Calculated properties

GeRhV (space group Pnma, #62)
functional: DFT (r2SCAN)
volume of the conventional unit cell: 175.1 Å³
number of atoms in the cell: 12
volume per atom: 14.59 Å³

D022 Al$_3$Nb (space group I4/mmm, #139)
functional: revTPSS
volume of the conventional unit cell (Z = 2): 125.7 Å³

BaCu$_2$Se$_4$Sn (space group I222, #23)
functional: DFT (r2SCAN)
volume of the conventional unit cell (16 atoms): 440.5 Å³

C$_4$HfTi$_2$W (space group Pmmm, #47)
functional: r2SCAN+SOC
volume of the conventional unit cell: 85.78 Å³
number of formula units Z: 1
volume per atom: 10.72 Å³

NbTe (space group P6$_3$/mmc, #194)
functional: DFT (PBEsol)
volume of the conventional unit cell: 91.01 Å³
number of formula units Z: 2
volume per atom: 22.75 Å³

ordered Sr$_{0.5}$Ca$_{0.5}$ScAsO (space group Pm, #6)
functional: MACE-MPA-0 (machine-learned potential)
volume of the conventional unit cell (8 atoms): 176.4 Å³

NiPtW (space group Pnma, #62)
functional: DFT (r2SCAN)
volume of the conventional unit cell: 164.9 Å³
number of atoms in the cell: 12

AgCu$_2$Ga (space group F$\bar{4}$3m, #216)
functional: DFT (PBEsol)
volume of the conventional unit cell: 217.1 Å³
number of atoms in the cell: 16
volume per atom: 13.57 Å³

Cd$_2$Pt$_3$S$_6$Tl$_2$ (space group R$\bar{3}$m, #166)
functional: r2SCAN+rVV10
volume of the conventional unit cell (hexagonal axes): 865.8 Å³
number of formula units Z: 3
volume per atom: 22.20 Å³

As$_2$Mg$_3$P$_2$Y$_2$ (space group Pm, #6)
functional: r2SCAN+rVV10
volume of the conventional unit cell (Z = 1): 208.7 Å³
volume per atom: 23.19 Å³

V13O33 (space group Cm)
functional: r2SCAN+U
volume of the conventional unit cell: 1384 Å³
number of atoms in the cell: 92
volume per atom: 15.04 Å³

Ge$_2$In$_4$La$_3$ (space group C2/m, #12)
functional: hybrid DFT (HSE06)
volume of the conventional unit cell (18 atoms): 496.5 Å³